First-principles data

Q: What does r2SCAN give for tetragonal NpCu₂Ge₂ [I4/mmm]?
A: The E_hull is 0.0 meV per atom, the cohesive energy (E_coh) is 4.43 eV/atom, the electronic density of states at the Fermi level N(E_F) is 0.26 per eV per atom, the bare Sommerfeld coefficient is 3.05 mJ/(mol K²), the density ρ is 9.85 g/cm³ and the formation enthalpy with spin-orbit coupling is -0.426 eV/atom.

Q: What does PBEsol+DMFT give for rhombohedral TiCo₃ [R3̄m]?
A: The electronic specific heat coefficient C_el/T is 27.444 mJ/(mol K²).